First-principles data

With r2SCAN, we obtain for CuNi (space group Pmmn) a plasma frequency ωp of 4.50 eV, an RMS Fermi velocity of 2.72 ×10⁵ m/s, a ρ·λ of 8.24 ×10⁻¹⁶ Ω m², a lowest free-carrier plasma energy of 4.27 eV, a maximum Drude plasma frequency of 4.64 eV and a product of bulk resistivity and mean free path (ρ0λ) along the optimal axis of 6.54 ×10⁻¹⁶ Ω m².
Calculations on MgCa4Si2N6 (space group Fddd) with r2SCAN yield a mean onsite force constant of the calcium atoms of 121 N/m, a mean onsite force constant of the magnesium atoms of 163 N/m, a mean onsite force constant of the silicon atoms of 557 N/m and a mean onsite force constant of the nitrogen atoms of 256 N/m.
With r2SCAN, we obtain for RhCr (space group R-3m) (remark: not the ground state; doubtful) a near-Fermi-level density of states (DOS, window half-width ≈ 0.2 eV) of 1.127 states/eV per atom, a mean magnitude of the group velocity on the Fermi surface of 4.243 10⁵ m/s, a G_VRH of 135.4 GPa, a polycrystalline Young's modulus (Hill) of 351.0 GPa, a ΔE relative to Pmma of 138.7 meV per atom and a Poisson's ratio (Voigt–Reuss–Hill average) of 0.295.
With r2SCAN, we obtain for the (011) surface of beta-Al2TiO5 (space group Cmcm) (ending in O over TiO, from the bulk band edges) a valence band maximum below the vacuum level of 7.1 eV.
Calculations on V6YS8 (space group R-3) with PBEsol (remark: the magnetic order is undecided) yield a magnetic moment of 0.1 μ_B/atom.
With HSE06, we obtain for MnFe8Pt2Pd (space group Amm2) (+6.75% shear strain between [001] and [010]) (remark: not the ground state) a computed Eg of 0.0 eV.
With r2SCAN, we obtain for MoV2O8 (space group C2/m) a hole effective mass along the c axis of 1.0 m_e and a mh* along b of 6.1 m_e.
Calculations on CoFe4Nb2Zr (space group R3m) (compare: mixture) with RPBE yield a RPBE equilibrium volume of 14.29 Å³ per atom, an energy of formation E_f at the RPBE level of -0.147 eV per atom and a maximum local magnetic moment (RPBE) of 1.89 Bohr magnetons.
With RPA@r²SCAN, we obtain for Mo2V (space group I4/mmm) a ΔHf of -0.1 eV per atom.
Calculations on neutral Va_Sn in D019 SnFe3 (space group P63/mmc) (Sn-rich) with r2SCAN yield a defect formation energy without geometry optimisation of 2.41 eV and a change in net magnetic moment of 0.6 Bohr magnetons.
With r²SCAN+rVV10, we obtain for SrRb2Cl6 (space group C2/m) an EFG Vzz (Rb) of -1.72 ×10²¹ V/m², a Rb quadrupolar asymmetry parameter ηQ of 0.85, a modulus of the rubidium nuclear quadrupole coupling e²Qq/h of 5.55 MHz, a highest ν_NQR(Rb) of 3.09 MHz, an EFG Vzz (Sr) of -6.06 ×10²¹ V/m² and a Sr quadrupolar asymmetry parameter ηQ of 0.80.
With r2SCAN, we obtain for FeHfB4 (space group Cmmm) a shortest B–B bond length of 1.68 Å, a shortest Fe–B bond length of 2.14 Å and a shortest Hf–B bond length of 2.48 Å.